{"formula": "C5Ge", "sg": "P3m1", "xc": "GGA-PBEsol", "volume of the unit cell (Z = 1) [Å³]": 45.68, "volume per atom [Å³]": 7.614}
{"formula": "Sb2Se2Te", "sg": "R-3m", "xc": "PET-OMat-S+D3(BJ) (machine-learned potential)", "volume of the conventional unit cell (hexagonal axes) [Å³]": 422.9, "number of formula units Z": 3}
{"formula": "Hg2Se5Sn2Zn", "sg": "I-4m2", "xc": "GGA-PBEsol", "unit-cell volume (Z = 2) [Å³]": 609.5}
{"formula": "BaSn2SrZn2", "sg": "P-3m1", "xc": "HSE06 hybrid DFT", "cell volume V [Å³]": 180.8, "number of formula units Z": 1}
{"formula": "Ge2SSe", "sg": "R-3m", "xc": "GGA-PBE", "conventional cell volume (hexagonal axes, 12 atoms) [Å³]": 255.3}
{"formula": "Bi2GaTl", "sg": "P4/mmm", "xc": "PET-OMat-S (machine-learned potential)", "unit-cell volume [Å³]": 118.3, "number of atoms in the cell": 4}
{"formula": "PtPdTe4", "sg": "P21/c", "xc": "rVV10", "unit cell volume [Å³]": 310.0, "number of atoms in the cell": 12}
{"formula": "Ni3Ag2AuIn6", "sg": "R-3", "xc": "GGA-PBEsol", "unit cell volume (hexagonal axes) [Å³]": 697.9, "number of atoms in the cell": 36}